Formula & Symmetry & Case & Method & Remark & Result \\
\hline
Pt$_3$RhSi$_2$ & P$\bar{4}$m2, #115 & - & DFT (r2SCAN) & - & E$_f$ -0.8 eV per atom \\
Mn$_4$GeP(012) surface & Pnma, #62 & - & DFT (r2SCAN) & - & surface energy σ 1.5 J m⁻² \\
CaBr$_2$·6H$_2$O & P321, #150 & La$_{Ca}$, in the growth environment that most promotes this defect & r2SCAN+rVV10 with HSE06 band edges & further charges may be stable & defect formation energy at the valence band maximum (q = +1) -1.38 eV \\
zinc telluride (110)/Gd$_3$GaO$_6$(110) heterojunction & - & - & r2SCAN+rVV10 with HSE06 band edges & 4f levels left out & valence band lineup (ZnTe measured from Gd$_3$GaO$_6$) 2.27 eV; conduction band lineup (ZnTe measured from Gd$_3$GaO$_6$) -1.02 eV \\